Computed values

With r²SCAN+rVV10 with HSE06 band edges, we obtain for Fm-3m TiN(100) on Fm-3m Rb2Se(111) (remark: this method failed a lab check: a barrier's change between two metals on one substrate) an n-type Schottky barrier height of 0.465 eV and a p-type Schottky barrier height of 2.17 eV. Calculations on Cs2O(0001) covered by VNi3(001) with r²SCAN+rVV10 with HSE06 band edges (remark: this method failed a lab check: a barrier's change between two metals on one substrate) yield an n-type Schottky barrier height of 1.66 eV and a p-type Schottky barrier height of 0.60 eV. Calculations on BaMoO4(101) covered by VTc(111) with r²SCAN+rVV10 with HSE06 band edges (remark: this method failed a lab check: a barrier's change between two metals on one substrate) yield an n-type Schottky barrier height of 0.372 eV and a p-type Schottky barrier height of 5.15 eV. Calculations on C_Si at the WSi2(110)/Si(001) interface (incorporated dose: 1.12x10^14 at/cm2) with HSE06 (remark: another sort of site lies lower; an idealized interface; the same calculation in r2SCAN failed its lab check) yield an electron SBH of 0.77 eV and a SBH for holes of 0.38 eV. With r²SCAN with HSE06 band edges, we obtain for InGaAs2(001) with a Sr overlayer (remark: this method failed a lab check: a barrier's change between two contacts on one III–V crystal; this method failed a lab check: a barrier's change between two nitrides or other such compounds on Si or Ge) an n-type Schottky barrier height of -0.67 eV and a p-type Schottky barrier height of 1.19 eV. With r²SCAN+rVV10 with HSE06 band edges, we obtain for GaGeTe(0001) covered by TiSi2(001) [Fddd] (remark: this method failed a lab check: a barrier's change between two metals on one substrate) an n-type Schottky barrier height of 0.139 eV and a p-type Schottky barrier height of 0.665 eV. Calculations on α-Ga2O3(0001) with a RhBi overlayer with r²SCAN with HSE06 band edges (remark: this method failed its lab check) yield an n-type Schottky barrier height of 1.24 eV and a p-type Schottky barrier height of 3.38 eV. With r²SCAN with HSE06 band edges, we obtain for 6H-SiC(000-1) with a ZrW2 overlayer (remark: this method failed its lab check) an n-type Schottky barrier height of 2.15 eV and a p-type Schottky barrier height of 0.76 eV. Calculations on MgGeO3(110) covered by ZrSi(001) with r²SCAN+rVV10 with HSE06 band edges (remark: this method failed a lab check: a barrier's change between two metals on one substrate) yield an n-type Schottky barrier height of 0.249 eV and a p-type Schottky barrier height of 4.34 eV. Calculations on Ga2AsP(110) with a Bi overlayer with r²SCAN with HSE06 band edges (remark: this method failed a lab check: a barrier's change between two contacts on one III–V crystal; this method failed a lab check: a barrier's change between two nitrides or other such compounds on Si or Ge) yield an n-type Schottky barrier height of 1.17 eV and a p-type Schottky barrier height of 0.63 eV. With r²SCAN+rVV10 with HSE06 band edges, we obtain for rhombohedral Al2O3(0001) covered by Nb(111) (remark: this method failed a lab check: a barrier's change between two metals on one substrate) an n-type Schottky barrier height of 3.77 eV and a p-type Schottky barrier height of 4.43 eV. With r²SCAN+rVV10 with HSE06 band edges, we obtain for I4/mcm Hf2Ge(112) on P21/m TiS3(10-1) (remark: this method failed a lab check: a barrier's change between two metals on one substrate) an n-type Schottky barrier height of 0.20 eV and a p-type Schottky barrier height of 0.88 eV. Calculations on P21/m HfTe3(001) on P63mc CdSe(11-20) with r²SCAN+rVV10 with HSE06 band edges (remark: this method failed a lab check: a barrier's change between two metals on one substrate) yield an n-type Schottky barrier height of 0.462 eV and a p-type Schottky barrier height of 0.995 eV. With r²SCAN+rVV10 with HSE06 band edges, we obtain for the ZrSiSe/GeS monolayer junction (remark: this method failed a lab check: a barrier's change between two contacts, against spectra) an n-type Schottky barrier height of 1.573 eV and a p-type Schottky barrier height of 0.826 eV. With r²SCAN+rVV10 with HSE06 band edges, we obtain for Au2O3(010) covered by TiIr3(110) (remark: this method failed a lab check: a barrier's change between two metals on one substrate) an n-type Schottky barrier height of 1.31 eV and a p-type Schottky barrier height of 1.19 eV. Calculations on AgInTe2(110) covered by HoMg(110) with r²SCAN+rVV10 with HSE06 band edges (remark: this method failed a lab check: a barrier's change between two metals on one substrate; 4f levels left out) yield an n-type Schottky barrier height of -0.0501 eV and a p-type Schottky barrier height of 0.847 eV.